Computed values

Sr₂Ni₆Sn (space group C2/m) | r2SCAN | formation energy: 0.02 eV per atom
VMnFeSn (space group F4̄3m) | r2SCAN (remark: doubtful: a missing or small moment may come from starting with too little spin, or none) | formation energy: 0.15 eV per atom
Ta6NbPd (space group Cmmm) | r2SCAN | formation energy: -0.06 eV per atom
Sr₅InGa₄ (space group P4/mmm) | r2SCAN | formation energy: -0.42 eV per atom
Ba₂BiScTi₂O₉ (space group Cmmm) | r2SCAN | formation energy: -3.04 eV per atom
Zr₆IrZn (space group R3̄) | r2SCAN | formation energy: -0.29 eV per atom
Y₄Ge₃S₁₂ (space group R3c) | r2SCAN | formation energy: -1.44 eV per atom
YRh₂Sn (space group I4/mmm) | PET-OMAD-S (machine-learned potential) | formation energy: -0.80 eV per atom
Sc5CoCu2 (space group Pbam) | r2SCAN | formation energy: -0.17 eV per atom
Ba₄AsPCl₂ (space group P2/m) | r2SCAN+rVV10 | formation energy: -2.01 eV per atom
NaCuZnSnSe4 (space group I-4) | PET-MAD-S 1.6 (machine-learned potential) | formation energy: -0.66 eV per atom
TiNb₂Ta₂N₅ (space group P3m1) | PBEsol | formation energy: -1.39 eV per atom
Fe₂IrPd (space group Pmmm) | r2SCAN | formation energy: -0.15 eV per atom
ScInMnMoO₆ (space group R3) | r2SCAN | formation energy: -2.38 eV per atom
LiAcOBr2 (space group P4/nmm) | r2SCAN | formation energy: -2.65 eV per atom
CeIn3 (space group Pm-3m) | r2SCAN | formation energy: -0.54 eV per atom [observed: formation enthalpy -47.88 kcal/mol (AuCu3 type, 298 K, DTA)]
Co2Fe0.5Zr0.5Al (space group Fm-3m), random alloy | r2SCAN | formation energy: -0.40 eV per atom
KGeH₂F₈ (space group P1̄) | r2SCAN | formation energy: -2.16 eV per atom
La₂PdGe₂ (space group C2/m) | HSE06 (remark: doubtful: it includes the strain energy of another functional's geometry) | formation energy: -1.06 eV per atom
Li2SO4·H2O (space group P21) | vdW-DF2 | formation energy: -1.69 eV per atom [observed: formation enthalpy -411.57 kcal/mol for Li2SO4(H2O) (298 K)]
Sc₂Zr₂FeRuCo₂ (space group I4mm) | r2SCAN | formation energy: -0.29 eV per atom
SrGeTeO₆ (space group P312) | SevenNet-l3i5 (machine-learned potential) | formation energy: -1.81 eV per atom
In₃SnBi₄ (space group C2/m) | r2SCAN+rVV10 | formation energy: 0.09 eV per atom
Ce2AgBr8 (space group C2/m) | r2SCAN+rVV10 | formation energy: -1.66 eV per atom